Simulation summary

Within Stillinger-Weber (force field), Cd5HgSe3Te3 [P3m1] is found to have a unit cell volume of 369.4 Å³ and a number of atoms in the cell of 12.

Within MS-PBEl, orthorhombic ScTaO4 [Cmmm, orthorhombic] is found to have a volume of the unit cell of 146.0 Å³, a number of formula units Z of 2 and a volume per atom of 12.17 Å³.

cubic BiCd24Be7Se32 [P-43m, cubic] was studied in PBEsol, where its cell volume (64 atoms) equals 1634 Å³ and its volume per atom equals 25.53 Å³.

BaSiO3 [P212121] was studied in PET-MAD-S 1.6 (machine-learned potential), where its unit cell volume (20 atoms) equals 321.3 Å³.

Within r²SCAN, Zr4Si4As2SeS [Amm2] is found to have a volume of the conventional unit cell of 430.1 Å³, a number of atoms in the cell of 24 and a volume per atom of 17.92 Å³.

LiO [Fm-3m] was studied in LDA, where its cell volume (8 atoms) equals 62.60 Å³.

Within PBEsol, tetragonal AuGaSe2 [P-4m2, tetragonal] is found to have a cell volume (4 atoms) of 97.04 Å³.

Within r²SCAN, hexagonal Cr4SnGeC2 [P-6m2, hexagonal] is found to have a unit-cell volume of 102.6 Å³ and a number of atoms in the cell of 8.

monoclinic RhMnSe4 [P2/m, monoclinic] was studied in r2SCAN+rVV10, where its unit cell volume (Z = 1) equals 120.1 Å³.

Within r2SCAN+rVV10, monoclinic BiNbSbSe6 [C2, monoclinic] is found to have a volume of the conventional unit cell (Z = 12) of 2904 Å³.

Within HSE06, orthorhombic AgMgVO4 [Pnma, orthorhombic] is found to have a conventional cell volume (Z = 4) of 338.5 Å³.

Within HSE06, MgInF6 [Fm-3m] is found to have a volume of the unit cell of 527.3 Å³ and a number of formula units Z of 4.

Within r²SCAN, V3Zn [Pm-3n] is found to have a unit-cell volume of 110.9 Å³ and a number of formula units Z of 2.

Within r2SCAN+D3(BJ)-ATM, GaAl2As3 [Cmc21] is found to have a unit-cell volume (Z = 4) of 542.3 Å³.

trigonal CuZnO2 [P3m1, trigonal] was studied in vdW-DF-cx, where its conventional cell volume equals 46.82 Å³ and its number of formula units Z equals 1.

Within PBEsol, orthorhombic MoRe2B4 [Immm, orthorhombic] is found to have a cell volume of 131.4 Å³ and a number of formula units Z of 2.

Within PET-OMat-S (machine-learned potential), monoclinic W5Mo7 [P2/m, monoclinic] is found to have a conventional cell volume of 191.4 Å³, a number of atoms in the cell of 12 and a volume per atom of 15.95 Å³.

Within r²SCAN, GaPO4 [I-4] is found to have a unit cell volume (Z = 2) of 179.4 Å³.

Within r²SCAN, monoclinic ScHf2N3 [C2/m, monoclinic] is found to have a unit cell volume (24 atoms) of 275.3 Å³.

tetragonal RuCu2 [I4/mmm, tetragonal] was studied in PBE, where its unit cell volume (6 atoms) equals 76.29 Å³.

Within r²SCAN, monoclinic GaPO3 [P2_1, monoclinic] is found to have a unit cell volume (10 atoms) of 145.3 Å³.

Within PBEsol, CsK3Se6 [Cm] is found to have a cell volume V of 620.1 Å³ and a number of atoms in the cell of 20.

Within r²SCAN, cubic Sc3GeN [Pm-3m, cubic] is found to have a cell volume V of 82.17 Å³ and a number of atoms in the cell of 5.

NiPd5Si3 [I-4m2] was studied in HISS, where its cell volume (18 atoms) equals 262.7 Å³.